Computed values

luzonite-type Ga3AlAs4, temperature: 300 K by r2SCAN → median mean free path (MFP) of heat-conducting phonons 270 nm, median velocity of the phonons responsible for heat conduction 2.5 km s⁻¹, median τ_ph (heat carriers) 84 ps
tetragonal Zn2SiTe4 (I-42m, No. 121), temperature: 600 K by r²SCAN+rVV10 → median mean free path (MFP) of heat-conducting phonons 49 nm, median velocity of the phonons responsible for heat conduction 1.9 km s⁻¹, median τ_ph (heat carriers) 25 ps
monoclinic LaBiO4 (P21/c, No. 14), temperature: 600 K by r2SCAN → median mean free path (MFP) of heat-conducting phonons 15 nm, median velocity of the phonons responsible for heat conduction 2.4 km s⁻¹, median τ_ph (heat carriers) 6.2 ps
BaMg2Sb2 (P-3m1), at 300 K by r²SCAN+rVV10 → median mean free path (MFP) of heat-conducting phonons 49 nm, median velocity of the phonons responsible for heat conduction 1.8 km s⁻¹, median τ_ph (heat carriers) 26 ps